orthorhombic Hg3MgSe3Te (space group Amm2, #38) | HSE06 | calculated smallest valence-to-conduction band gap at the same k-point 0.408 eV